Compound	Space group	System	Theory	Remark	E_surf with the bulk solid and H2 molecules as reference states [J/m²]
(11-20) 2H-silicon carbide surface	-	film thickness: 9.3 Å, termination: H	DFT (PBE)	-	-0.036
Ge5Si	Imm2	(010) surface, 12.1 Å film, hydrogen-capped	DFT (r2SCAN)	-	0.344
(11-20) R8 germanium surface	R-3	film thickness: 12.3 Å, termination: H	DFT (PBEsol)	-	0.497
(001) SnGe3 surface	C2/m	film thickness: 21.5 Å, termination: H	DFT (PBEsol)	-	0.601
(0001) hexagonal diamond tin surface	-	film thickness: 11.3 Å, termination: H	PBE+D3(BJ)	doubtful: it includes the strain energy of another functional's geometry	0.491